Task: estimate the DFT-PBE result for NbP (P63/mmc).
Answer: unit cell volume 65.02 Å³, number of atoms in the cell 4 and volume per atom 16.25 Å³